DFT results

Formula; Symmetry; Case; Method; Remark; Result
Ni₆Fe; R-3m, rhombohedral; -; r²SCAN; -; "density of states within about 0.2 eV of the Fermi level 1.103 states/eV per atom; spin polarisation near the Fermi level -74.59 %; largest spin moment on one atom 2.839 μB"
CoLuBN; P4/nmm, tetragonal; in the unit cell of YCoBN; LDA; -; density of states within about 0.2 eV of the Fermi level 0.249 states/eV per atom
Sn₂ZrTe₆; P-31m, trigonal; -; BEEF-vdW; doubtful: it relaxed to a cell whose proportions differ from the given one's by over 8%; density of states within about 0.2 eV of the Fermi level 0.996 states/eV per atom
MnNi₃La₂Si₄; P-4m2, tetragonal; -; LDA; -; "density of states within about 0.2 eV of the Fermi level 0.651 states/eV per atom; spin polarisation near the Fermi level 7.87 %; largest spin moment on one atom 2.254 μB"
PdTa₂Sb₃; P-4m2, tetragonal; -; HSE; -; density of states within about 0.2 eV of the Fermi level 0.431 states/eV per atom
Heusler InPt₂Sc; -; (110)-oriented surface, film thickness 9.2 Å; GGA-PBEsol; -; density of states within about 0.2 eV of the Fermi level 0.406 states/eV per atom
SnIn; P4/mmm, tetragonal; uniaxial [100] strain of +2%, laterally clamped; HSE; -; "density of states within about 0.2 eV of the Fermi level 0.442 states/eV per atom; mean Fermi velocity 12.13 10⁵ m/s; uniaxial stress, positive in tension 1.647 GPa"
Al₄W₂La; I4/mmm, tetragonal; -; HSE; -; "density of states within about 0.2 eV of the Fermi level 0.420 states/eV per atom; shear modulus (Hill average) 87.46 GPa; Young's modulus (Hill average) 218.2 GPa; elastic constant C11 258.4 GPa; elastic constant C12 102.4 GPa; elastic constant C13 57.97 GPa"
CaCuO2; Cmmm; +3% biaxial strain in the (010) plane, other dimensions held; LDA; -; density of states within about 0.2 eV of the Fermi level 0.270 states/eV per atom
SnAsSe₃; -; sheet, bilayer, one layer rotated by 180°, Se over deeper-lying Se; rev-vdW-DF2; -; density of states within about 0.2 eV of the Fermi level 0.535 states/eV per atom
AgNi₂V; P4/mmm, tetragonal; in the unit cell of VPd₂Ag; HISS; -; "density of states within about 0.2 eV of the Fermi level 0.649 states/eV per atom; mean Fermi velocity 4.405 10⁵ m/s"
ZnCuOS; P3m1, trigonal; (11-20)-oriented surface, film thickness 8.3 Å; r²SCAN; -; density of states within about 0.2 eV of the Fermi level 0.523 states/eV per atom
MnYSi; P4/nmm, tetragonal; in the unit cell of LaMnSi; vdW-DF-cx; -; "density of states within about 0.2 eV of the Fermi level 0.700 states/eV per atom; spin polarisation near the Fermi level -60.08 %; largest spin moment on one atom 2.188 μB"
SrAu2Sn2; I4/mmm; on the lattice of SrAu2Al2; r²SCAN; -; "density of states within about 0.2 eV of the Fermi level 0.348 states/eV per atom; Drude plasma energy (mean over directions) 6.436 eV; Drude plasma energy (in the basal plane) 6.974 eV; resistivity times mean free path, ρλ (mean over directions) 12.30 10⁻¹⁶ Ω m²; resistivity times mean free path, ρλ (in the basal plane) 10.59 10⁻¹⁶ Ω m²; resistivity times mean free path, ρλ (along c) 18.15 10⁻¹⁶ Ω m²"
CdPb₂SeTe₂; Imm2, orthorhombic; -; r2SCAN+SOC; -; density of states within about 0.2 eV of the Fermi level 0.040 states/eV per atom
Mo₃Nb₂Ta; Cmmm, orthorhombic; -; WC; -; density of states within about 0.2 eV of the Fermi level 0.669 states/eV per atom
SnIrMn₂; F-43m, cubic; -; r²SCAN; not the ground state; "density of states within about 0.2 eV of the Fermi level 0.614 states/eV per atom; mean Fermi velocity 3.832 10⁵ m/s; spin polarisation near the Fermi level -43.03 %; largest spin moment on one atom 4.122 μB"
C40 TaSi2; P6422; (11-20) surface, 3.2 Å film; LDA; doubtful; density of states within about 0.2 eV of the Fermi level 0.601 states/eV per atom
ZnCoZr₂; P4/mmm, tetragonal; -; rMS-RPBEl; "not the ground state; doubtful"; "density of states within about 0.2 eV of the Fermi level 0.770 states/eV per atom; mean Fermi velocity 3.104 10⁵ m/s"
InAg₄Au; -; (100) film, thickness: approx. 13 Å, indexing: ordered cell; MGGAC; -; density of states within about 0.2 eV of the Fermi level 0.273 states/eV per atom
CuCd₅Pd₂; Cmmm, orthorhombic; -; AM05; -; density of states within about 0.2 eV of the Fermi level 0.317 states/eV per atom
SnCr₂MnSe₆; R3, rhombohedral; in the unit cell of MnCr₂GeSe₆; TM; -; "density of states within about 0.2 eV of the Fermi level 0.343 states/eV per atom; spin polarisation near the Fermi level 33.71 %; largest spin moment on one atom 4.124 μB"
Ni₂Co; C2/m, monoclinic; ε_[010] = -2%, uniaxial; vdW-DF2; -; "density of states within about 0.2 eV of the Fermi level 1.054 states/eV per atom; spin polarisation near the Fermi level -70.89 %; largest spin moment on one atom 1.589 μB"
HfWSi₂; P2₁/m, monoclinic; -; GGA-PBEsol; -; "density of states within about 0.2 eV of the Fermi level 0.329 states/eV per atom; shear modulus (Hill average) 105.8 GPa; Young's modulus (Hill average) 268.3 GPa; Poisson's ratio (Hill average) 0.268; longitudinal speed of sound in a polycrystal 5.431 km/s; transverse speed of sound in a polycrystal 3.056 km/s"